Computed values

r2SCAN meta-GGA run on Y2CoGe4 (space group Amm2) finished: absorptive part of the interband relative permittivity at 0.5 eV = 32, absorptive part of the interband relative permittivity at 0.75 eV = 31, absorptive part of the interband relative permittivity at 1 eV = 26, absorptive part of the interband relative permittivity at 1.25 eV = 20, absorptive part of the interband relative permittivity at 1.5 eV = 14, absorptive part of the interband relative permittivity at 2 eV = 19
r2SCAN meta-GGA run on YAgAs2 (space group I4/mmm) finished: absorptive part of the interband relative permittivity at 3 eV = 14, absorptive part of the interband relative permittivity at 5 eV = 8.1